We ran HSE06 on electrons trapped by the film itself in amorphous La2Si2O7 (mean over sites) (remark: this method failed its lab check; a learned potential made the glass) and found that its effective correlation energy U (charge -1) is -0.01 eV.
When F on O's site in amorphous Y2O3 (mean over sites) is calculated with HSE06 (remark: this method failed its lab check; a learned potential made the glass; only 1 of 6 sites gave a value), the effective correlation energy U (charge 0) is -0.01 eV.
We ran HSE06 on substitutional manganese on the gallium site in O0.5714In0.1429Ga0.1429Zn0.1429 glass (avg. over sites) (remark: this method failed its lab check; a learned potential made the glass) and found that its effective correlation energy U (charge +1) is 1.11 eV and its effective correlation energy U (charge 0) is 1.50 eV.
We ran HSE06 on interstitial hydrogen in O0.5714Al0.2857Mg0.1429 glass (avg. over sites) (remark: this method failed its lab check; a learned potential made the glass) and found that its effective correlation energy U (charge 0) is -3.08 eV.
When substitutional osmium on the hafnium site in O0.4545Hf0.1818Si0.1818N0.1818 glass (avg. over sites) is calculated with HSE06 (remark: this method failed its lab check in oxides; a learned potential made the glass), the effective correlation energy U (charge +1) is 0.75 eV, the effective correlation energy U (charge 0) is 0.62 eV and the effective correlation energy U (charge -1) is 0.56 eV.
We ran HSE06 on substitutional copper on the silicon site in Si0.4N0.4O0.2 glass (avg. over sites) (remark: this method failed its lab check in oxides; a learned potential made the glass; only 1 of 6 sites gave a value) and found that its effective correlation energy U (charge -1) is 1.34 eV.
We ran HSE06 on substitutional phosphorus on the hafnium site in O0.6667Hf0.1667Si0.1667 glass (avg. over sites) (remark: this method failed its lab check; a learned potential made the glass) and found that its effective correlation energy U (charge 0) is -2.13 eV.
We ran HSE06 on Ir on La's site in amorphous La2O3 (mean over sites) (remark: this method failed its lab check; a learned potential made the glass) and found that its effective correlation energy U (charge +1) is 0.09 eV, its effective correlation energy U (charge 0) is 0.54 eV and its effective correlation energy U (charge -1) is 0.72 eV.
We ran HSE06 on substitutional lead on the aluminum site in O0.6Al0.4 glass (avg. over sites) (remark: this method failed its lab check; a learned potential made the glass) and found that its effective correlation energy U (charge 0) is -0.33 eV.